DFT results

At the r2SCAN meta-GGA level, RbSiF5 in R32 shows an ε_s of 4.

At the DFT (PBEsol) level, tetragonal lead titanate in P4mm, no. 99 shows an ε_s of 78. Measurements on PbTiO3 (P4mm) find a static permittivity of 200 (perovskite, approximate value).

At the DFT (PBE) level, rutile-type zirconia (-1.2% biaxial strain in the (100) plane) shows an ε_s of 38. Measurements on unstrained ZrO2 (phase not stated) find a static permittivity of 25 (approximate value).

At the r2SCAN+rVV10 level, RbKLuF5 in C2/m, no. 12 shows an ε_s of 6.

According to DFT (PBEsol), corundum-type indium oxide (+3% shear strain between [1-100] and [0001]) (remark: doubtful) has an ε_s of 13.

At the r2SCAN meta-GGA level, Li3BeAsS in P4/nmm, no. 129 shows an ε_s of 21.

At the r2SCAN+rVV10 level, RbAuP in P41212 shows an ε_s of 9.

At the r2SCAN meta-GGA level, Li2MgGeS4 in Pmn21, no. 31 shows an ε_s of 7.

According to DFT (PBE), wurtzite BAs in P63mc (-1% biaxial strain in the (0001) plane) has an ε_s of 10.

According to r2SCAN+rVV10, gallium oxychloride (GaOCl) in Pca21, no. 29 has an ε_s of 7.

At the DFT (PBEsol) level, Zn3STe2 in I-4m2, no. 119 (remark: doubtful) shows an ε_s of 11.

According to r2SCAN+rVV10, alpha-SnS in Pnma has an ε_s of 28. Experimentally, it has a static permittivity of 32 (orthorhombic, distorted NaCl).

At the DFT (PBEsol) level, tetragonal zircon bismuth vanadate (at 3 GPa) shows an ε_s of 28. In experiments on BiVO4 (monoclinic scheelite) at ambient pressure, the static permittivity is 68 (ceramic, at microwave frequency).

At the DFT (PBEsol) level, YInN2 in P3m1 (remark: doubtful) shows an ε_s of 14.

At the r2SCAN+rVV10 level, MgTaC2O5 in C2/m, no. 12 shows an ε_s of 12.

According to r2SCAN meta-GGA, magnesium sulfide (MgS) in P63mc, no. 186 has an ε_s of 6. In the lab, MgS (rock salt, Fm-3m) shows a static permittivity of 11.

According to r2SCAN meta-GGA, Cs2Na3(CN2)2(N3) in Cm, no. 8 has an ε_s of 7.

At the r2SCAN+rVV10 level, PdSiS in Pca21 shows an ε_s of 23.

According to DFT (PBE), MgZnO2 in P4/mmm, no. 123 (-2.4% uniaxial strain along [110], other dimensions held) has an ε_s of 16.

According to DFT (PBEsol), Mg2CdZnO4 in Pm, no. 6 (+2% biaxial strain in the (001) plane) (remark: doubtful) has an ε_s of 8.

At the r2SCAN meta-GGA level, Ba2SrSc2O6 in I4/mmm, no. 139 shows an ε_s of 18.

At the DFT (PBEsol) level, mixed-valence perovskite CsAuCl3 (remark: doubtful) shows an ε_s of 19.

At the r2SCAN+rVV10 level, RbNaZnTe2 in Cccm, no. 66 shows an ε_s of 11.

According to r2SCAN+rVV10, trirutile-type lithium hexafluorotitanate has an ε_s of 8.